Within a study of an altermagnet's splitting in HSE06 (with r2SCAN's k-mesh correction), ScCrO2(OH)2 (Fdd2) (remark: from a coarse k-mesh) is found to have a mean AM spin splitting at the HSE06 level of 0.050 eV.